Computed values

r2SCAN+rVV10 gives La2ZrSe5 (Pnma) an electric field gradient (EFG) Vzz at lanthanum nuclei of 6.26 ×10²¹ V/m², a lanthanum electric field gradient (EFG) asymmetry parameter of 0.35, a magnitude of e²qQ/h at the La site of 31.2 MHz, a highest La NQR frequency of 6.59 MHz, an electric field gradient (EFG) Vzz at zirconium nuclei of 5.58 ×10²¹ V/m² and a zirconium electric field gradient (EFG) asymmetry parameter of 0.68.
PBEsol predicts that BeHgMg2S4 (R3m) has a lowest q = 0 optical phonon frequency ν_opt (minus sign if imaginary) of 27.23 cm^-1.
r2SCAN+rVV10 predicts that Mg2PdAgGeSb (R3m) has a ρ of 6.25 g/cm^3, an energy relative to the most stable decomposition products of 87 meV atom⁻¹, an atomization energy per atom of 3.35 eV/atom and a Fermi-level density of states of 0.40 per eV per atom.
PBEsol predicts that CrIr5 (Cmmm) has a lowest q = 0 optical phonon frequency ν_opt (minus sign if imaginary) of 118.0 cm^-1.